Calculated properties

largely disordered Pb on amorphous Al2O3 with 4.5 O/nm² between them | r2SCAN meta-GGA (remark: a learned potential made the glass) | vacuum work function of the electrode cleaved from the insulator: 4.703 eV
ReTi gate electrode on amorphous hafnium oxide | r2SCAN meta-GGA (remark: a learned potential made the glass) | vacuum work function of the electrode cleaved from the insulator: 3.53 eV | work per unit area to separate the interface without relaxation: 3.73 J/m^2
Os3Fe gate electrode on amorphous zirconia | r2SCAN meta-GGA (remark: a learned potential made the glass) | vacuum work function of the electrode cleaved from the insulator: 4.841 eV | work per unit area to separate the interface without relaxation: 2.203 J/m^2
Sr3Si gate electrode on amorphous hafnium oxide | r2SCAN meta-GGA (remark: a learned potential made the glass) | vacuum work function of the electrode cleaved from the insulator: 2.70 eV
PdZr gate electrode on amorphous zirconia | r2SCAN meta-GGA (remark: a learned potential made the glass) | vacuum work function of the electrode cleaved from the insulator: 3.578 eV | work per unit area to separate the interface without relaxation: 3.650 J/m^2
CdW on amorphous HfSiO4 | r2SCAN meta-GGA (remark: a learned potential made the glass) | vacuum work function of the electrode cleaved from the insulator: 3.88 eV | work per unit area to separate the interface without relaxation: 0.443 J/m^2
Hf3Nb gate electrode on amorphous zirconia | r2SCAN meta-GGA (remark: a learned potential made the glass) | vacuum work function of the electrode cleaved from the insulator: 3.56 eV | work per unit area to separate the interface without relaxation: 4.29 J/m^2
crystalline W3AlN4 gate electrode on amorphous zirconia, with 2 interfacial O atoms per nm² | r2SCAN meta-GGA (remark: a learned potential made the glass) | vacuum work function of the electrode cleaved from the insulator: 4.717 eV | work per unit area to separate the interface without relaxation: 3.984 J/m^2
crystalline PdTa on amorphous Al2O3 with 7 O/nm² between them | r2SCAN meta-GGA (remark: a learned potential made the glass) | vacuum work function of the electrode cleaved from the insulator: 5.478 eV | work per unit area to separate the interface without relaxation: 2.133 J/m^2
crystalline tantalum carbide gate electrode on amorphous hafnium silicate, with 2 interfacial O atoms per nm² | r2SCAN meta-GGA (remark: a learned potential made the glass) | vacuum work function of the electrode cleaved from the insulator: 5.490 eV | work per unit area to separate the interface without relaxation: 2.598 J/m^2
crystalline Ni3Ir gate electrode on amorphous zirconia, with 7 interfacial O atoms per nm² | r2SCAN meta-GGA (remark: a learned potential made the glass) | vacuum work function of the electrode cleaved from the insulator: 6.291 eV | work per unit area to separate the interface without relaxation: 1.952 J/m^2
crystalline Pd3Ti gate electrode on amorphous alumina | r2SCAN meta-GGA (remark: a learned potential made the glass) | vacuum work function of the electrode cleaved from the insulator: 4.323 eV | work per unit area to separate the interface without relaxation: 2.325 J/m^2
largely disordered calcium gate electrode on amorphous hafnium oxide, with 2 interfacial O atoms per nm² | r2SCAN meta-GGA (remark: a learned potential made the glass) | vacuum work function of the electrode cleaved from the insulator: 3.049 eV | work per unit area to separate the interface without relaxation: 3.313 J/m^2
Mn3Hf gate electrode on amorphous zirconia | r2SCAN meta-GGA (remark: a learned potential made the glass) | vacuum work function of the electrode cleaved from the insulator: 3.752 eV | work per unit area to separate the interface without relaxation: 3.538 J/m^2
Be3Hf gate electrode on amorphous zirconia | r2SCAN meta-GGA (remark: a learned potential made the glass) | vacuum work function of the electrode cleaved from the insulator: 3.832 eV | work per unit area to separate the interface without relaxation: 3.940 J/m^2
crystalline Nb3HfC4 on amorphous ZrO2 with 7 O/nm² between them | r2SCAN meta-GGA (remark: a learned potential made the glass) | vacuum work function of the electrode cleaved from the insulator: 5.467 eV
CdNb gate electrode on amorphous alumina | r2SCAN meta-GGA (remark: a learned potential made the glass) | vacuum work function of the electrode cleaved from the insulator: 3.87 eV | work per unit area to separate the interface without relaxation: 0.635 J/m^2
crystalline Mo3Pb gate electrode on amorphous alumina, with 2 interfacial O atoms per nm² | r2SCAN meta-GGA (remark: a learned potential made the glass) | vacuum work function of the electrode cleaved from the insulator: 4.423 eV | work per unit area to separate the interface without relaxation: 1.506 J/m^2
Ta3Ga gate electrode on amorphous zirconia | r2SCAN meta-GGA (remark: a learned potential made the glass) | vacuum work function of the electrode cleaved from the insulator: 4.088 eV | work per unit area to separate the interface without relaxation: 2.453 J/m^2
crystalline HfAlC2 gate electrode on amorphous zirconia, with 7 interfacial O atoms per nm² | r2SCAN meta-GGA (remark: a learned potential made the glass) | vacuum work function of the electrode cleaved from the insulator: 5.747 eV
AlIr gate electrode on amorphous alumina | r2SCAN meta-GGA (remark: a learned potential made the glass) | vacuum work function of the electrode cleaved from the insulator: 4.27 eV | work per unit area to separate the interface without relaxation: 2.02 J/m^2